Calculated properties

Task: estimate the r²SCAN result for Au4 Ca1 Mg2 in I4/mmm.
Answer: Fermi-level DOS projected onto Ca 3d orbitals (per eV per Ca atom) 0.28 and Fermi-level DOS projected onto Au 5d orbitals (per eV per Au atom) 0.036

Q: What does r²SCAN give for Ag1 Pd6 Se8 in R-3?
A: The Fermi-level DOS projected onto Ag 4d orbitals (per eV per Ag atom) is 0.046, the Fermi-level DOS projected onto Pd 4d orbitals (per eV per Pd atom) is 0.45 and the Fermi-level DOS projected onto Se 4p orbitals (per eV per Se atom) is 0.52.